DFT results

1. TaWSe3Te in Pm: r2SCAN+D3(BJ) unit cell volume (Z = 1) 135.2 Å³
2. tetragonal Zr₈Cu₂GaPd in P422, #89: SevenNet-0 (machine-learned potential) unit cell volume 238.6 Å³, number of formula units Z 1
3. tetragonal MgBeSe₂ in I-42d, #122: r2SCAN unit cell volume 341.4 Å³, number of atoms in the cell 16
4. CaSiF6 in Fm-3m: r2SCAN unit cell volume (32 atoms) 486.9 Å³, volume per atom 15.22 Å³